We ran DFT-PBEsol on triclinic ordered Hf₀.₂₅Ti₀.₇₅Se₂ (space group P1, triclinic) and found that its cell volume V is 248.7 Å³, its number of atoms in the cell is 12 and its volume per atom is 20.72 Å³.
When monoclinic Hf₂TeSeH₂I₂ (space group Pm, monoclinic) is calculated with rVV10, the cell volume V (8 atoms) is 178.7 Å³.
We ran DFT (LDA) on trigonal InAlAs₂ (space group P3m1, trigonal) and found that its cell volume V is 98.69 Å³ and its number of formula units Z is 1.
When monoclinic La₅Pb₄ (space group C2/m, monoclinic) is calculated with DFT-PBEsol, the cell volume V is 590.2 Å³ and the number of atoms in the cell is 18.
When MgCoGa (space group Imma) is calculated with DFT-r2SCAN, the cell volume V (12 atoms) is 175.6 Å³.
When monoclinic ZnSc₃InGa₄TiO₁₅ (space group C2, monoclinic) is calculated with DFT-r2SCAN, the cell volume V is 1176 Å³, the number of atoms in the cell is 100 and the volume per atom is 11.76 Å³.
When triclinic CsBaSr₂Mg₇Al₉N₁₆ (space group P1, triclinic) is calculated with DFT-r2SCAN, the cell volume V is 455.0 Å³ and the number of atoms in the cell is 36.
We ran HSEsol on tetragonal SrHfPd₂ (space group P4/mmm, tetragonal) and found that its cell volume V (4 atoms) is 85.09 Å³.
When AlB2-type magnesium diboride (space group P6/mmm, hexagonal) is calculated with PBEsol, at 300 K with vibrations, on the crystal relaxed again in that, the cell volume V is 28.89 Å³, the number of atoms in the cell is 3 and the volume per atom is 9.630 Å³.
When monoclinic GeAl₂S₄ (space group C2/m, monoclinic) is calculated with PET-MAD-S 1.6 (machine-learned potential), the cell volume V is 267.7 Å³ and the number of atoms in the cell is 14.
We ran SevenNet-0 (machine-learned potential) on Ni2Mo (space group P63/mmc) and found that its cell volume V is 145.6 Å³ and its number of formula units Z is 4.
When tetragonal Sc₂CoIn (space group P4/mmm, tetragonal) is calculated with DFT-PBEsol, the cell volume V is 72.93 Å³ and the number of atoms in the cell is 4.
We ran DFT-r2SCAN on orthorhombic Pd₃Al₂ (space group Pnma, orthorhombic) and found that its cell volume V is 285.8 Å³, its number of formula units Z is 4 and its volume per atom is 14.29 Å³.
We ran DFT-r2SCAN on orthorhombic Zr₃Pb (space group Cmcm, orthorhombic) and found that its cell volume V (16 atoms) is 365.6 Å³.
When Mn3N (space group P-6m2) is calculated with DFT (LDA), the cell volume V is 35.07 Å³ and the number of atoms in the cell is 4.
We ran CHGNet 0.3.0 (machine-learned potential) on orthorhombic GeZrO₃ (space group Amm2, orthorhombic) and found that its cell volume V is 148.0 Å³, its number of formula units Z is 2 and its volume per atom is 14.80 Å³.